formula; symmetry; theory; result
AlAu2Hf2; Cmmm; r²SCAN; "magnitude of the Al quadrupole coupling constant 5.62 MHz; Al NQR frequency ν_NQR (highest line) 1.69 MHz"
FrNbRaSe4; P21/m; r2SCAN+rVV10; "magnitude of the Nb quadrupole coupling constant 25.6 MHz; Nb NQR frequency ν_NQR (highest line) 4.22 MHz"
NiCu6Ga; I4/mmm; r²SCAN; "magnitude of the Ga quadrupole coupling constant 9.02 MHz; Ga NQR frequency ν_NQR (highest line) 4.51 MHz"
CaPt2ScTi; I-4m2; r²SCAN; "magnitude of the Sc quadrupole coupling constant 19.5 MHz; Sc NQR frequency ν_NQR (highest line) 4.19 MHz; main component V_zz of the EFG tensor at Ti 1.95 ×10²¹ V/m²; asymmetry parameter of the electric field gradient at Ti 0.00; magnitude of the Ti quadrupole coupling constant 11.6 MHz; Ti NQR frequency ν_NQR (highest line) 2.49 MHz"
HfInTe2; R3m; r2SCAN+rVV10; "magnitude of the Hf quadrupole coupling constant 784 MHz; Hf NQR frequency ν_NQR (highest line) 168 MHz"
TiTaW14; Cmmm; r²SCAN; "magnitude of the Ta quadrupole coupling constant 228 MHz; Ta NQR frequency ν_NQR (highest line) 45.1 MHz"
CuRh5Sc2Si2; P4/mbm; r²SCAN; "magnitude of the Cu quadrupole coupling constant 6.76 MHz; Cu NQR frequency ν_NQR (highest line) 3.38 MHz; main component V_zz of the EFG tensor at Si -1.52 ×10²¹ V/m²; asymmetry parameter of the electric field gradient at Si 0.58"
BrSeY; Pmmn; r2SCAN+rVV10; "magnitude of the Br quadrupole coupling constant 67.6 MHz; Br NQR frequency ν_NQR (highest line) 34.5 MHz"
NaBeInF4; P21/m; r2SCAN+rVV10; "magnitude of the Be quadrupole coupling constant 0.315 MHz; Be NQR frequency ν_NQR (highest line) 0.172 MHz; main component V_zz of the EFG tensor at In -6.65 ×10²¹ V/m²; asymmetry parameter of the electric field gradient at In 0.37; magnitude of the In quadrupole coupling constant 124 MHz; In NQR frequency ν_NQR (highest line) 20.5 MHz"
Mn2NNi; P63/mmc; r²SCAN; "magnitude of the Ni quadrupole coupling constant 11.9 MHz; Ni NQR frequency ν_NQR (highest line) 6.78 MHz; main component V_zz of the EFG tensor at N -1.12 ×10²¹ V/m²; asymmetry parameter of the electric field gradient at N 0.35; magnitude of the N quadrupole coupling constant 0.552 MHz; N NQR frequency ν_NQR (highest line) 0.462 MHz"
Ga8LaMn4; I4/mmm; r²SCAN; "magnitude of the Mn quadrupole coupling constant 34.4 MHz; Mn NQR frequency ν_NQR (highest line) 10.1 MHz"
KGdGeSe4; P21; r2SCAN+rVV10; "magnitude of the Gd quadrupole coupling constant 221 MHz; Gd NQR frequency ν_NQR (highest line) 115 MHz; main component V_zz of the EFG tensor at Ge -2.06 ×10²¹ V/m²; asymmetry parameter of the electric field gradient at Ge 0.89; magnitude of the Ge quadrupole coupling constant 9.77 MHz; Ge NQR frequency ν_NQR (highest line) 1.52 MHz"
GeNb2Ni; P21/m; r²SCAN; "magnitude of the Ge quadrupole coupling constant 7.42 MHz; Ge NQR frequency ν_NQR (highest line) 1.18 MHz"
C15H14BrN2O3V; Pc; r2SCAN+rVV10; "magnitude of the Br quadrupole coupling constant 564 MHz; Br NQR frequency ν_NQR (highest line) 282 MHz"
GaSBr7; Pc; r2SCAN+rVV10; "magnitude of the S quadrupole coupling constant 22.8 MHz; S NQR frequency ν_NQR (highest line) 11.5 MHz"
Cr2K2Te6U; C2/m; r2SCAN+rVV10; "magnitude of the Cr quadrupole coupling constant 2.31 MHz; Cr NQR frequency ν_NQR (highest line) 1.16 MHz"
MgNTi3; Cmcm; r²SCAN; "magnitude of the N quadrupole coupling constant 0.419 MHz; N NQR frequency ν_NQR (highest line) 0.343 MHz"
Bi2O6SrTi; R3; r²SCAN; "magnitude of the Ti quadrupole coupling constant 17.7 MHz; Ti NQR frequency ν_NQR (highest line) 3.80 MHz"
Ba12SrCa6; R-3; r²SCAN; "magnitude of the Ca quadrupole coupling constant 0.624 MHz; Ca NQR frequency ν_NQR (highest line) 0.133 MHz"
BiCdISe2; C2/m; r2SCAN+rVV10; "magnitude of the I quadrupole coupling constant 390 MHz; I NQR frequency ν_NQR (highest line) 117 MHz"
LaNNi2Si2; I4/mmm; r²SCAN; "magnitude of the N quadrupole coupling constant 0.137 MHz; N NQR frequency ν_NQR (highest line) 0.103 MHz"
Ru3Sn2S2; R-3m; r²SCAN; "magnitude of the S quadrupole coupling constant 4.34 MHz; S NQR frequency ν_NQR (highest line) 2.17 MHz"
AlAu3BaGa; Cmcm; r²SCAN; "magnitude of the Ga quadrupole coupling constant 16.9 MHz; Ga NQR frequency ν_NQR (highest line) 9.51 MHz; main component V_zz of the EFG tensor at Al -1.58 ×10²¹ V/m²; asymmetry parameter of the electric field gradient at Al 0.15; magnitude of the Al quadrupole coupling constant 5.60 MHz; Al NQR frequency ν_NQR (highest line) 1.67 MHz"
B20 RuGe; P213; r²SCAN; "magnitude of the Ge quadrupole coupling constant 41.4 MHz; Ge NQR frequency ν_NQR (highest line) 6.90 MHz"